DFT results

Calculations on L12-ordered Fe3Pt with r2SCAN yield a magnetization M of 2.33 μ_B/atom. As measured, Fe3Pt (Pm-3m) has a saturation moment per atom of 2.2 μB (Cu3Au (L1_2) type, ordered, extrapolated to 0 K, magnetization).
With r2SCAN+rVV10, we obtain for neutral V_As in monoclinic BaIn2As2 in P2/m (arsenic-rich environment, lattice site 2n at (x, y, z) = (0.23, 0.5, 0.03)) an energy of formation with atoms fixed at their unrelaxed positions of 3.10 eV.
With r2SCAN, we obtain for HgBeSe2 in P-4m2 a stiffness coefficient c11 of 101 GPa, a stiffness coefficient c12 of 30.0 GPa, a stiffness coefficient c13 of 52.1 GPa, a stiffness coefficient c33 of 98.5 GPa, a stiffness coefficient c44 of 32.5 GPa and a stiffness coefficient c66 of 17.3 GPa.
With r2SCAN+rVV10, we obtain for the (103) surface of BiInS3 in Pnma (ending in BiS over S, 3 S, InS and BiIn) an occupied surface-state level above the bulk VBM of 0.18 eV, an unoccupied surface-state depth (E_c − E_ss) of 0.80 eV and a mean in-plane tensile surface stress of 0.2 N/m.